{"compound": "AgCo8", "space_group": "I4/mmm", "method": "DFT-PBEsol", "cell volume [Å³]": 199.5, "number of atoms in the cell": 18}